Q: What does r2SCAN+rVV10 give for CsCuHg2Te3 in P42/mmc?
A: The cell volume V is 480.1 Å³ and the number of atoms in the cell is 14.

Q: What does r²SCAN give for Cs2CdTe2 in Ibam?
A: The cell volume V is 930.1 Å³ and the number of atoms in the cell is 20.

Task: estimate the r²SCAN result for B2Al4P3Sb3 in P-4m2.
Answer: cell volume V 254.9 Å³ and number of atoms in the cell 12

Task: estimate the GGA-PBEsol result for Sc4InN5 in C2/m.
Answer: cell volume V 229.5 Å³ and number of formula units Z 2